Simulation summary

[G0W0 from r2SCAN] Ba(VO)₂F₈·H₂O (Fdd2), start: r²SCAN: minimum over k of Ec(k) − Ev(k) in r2SCAN-based G0W0 = 7.62 eV, Eg,dir − Eg (G0W0 on r2SCAN) = 0.00 eV
[G0W0 from r2SCAN] SnSi (P63mc), start: r²SCAN: minimum over k of Ec(k) − Ev(k) in r2SCAN-based G0W0 = 0.82 eV, Eg,dir − Eg (G0W0 on r2SCAN) = 0.00 eV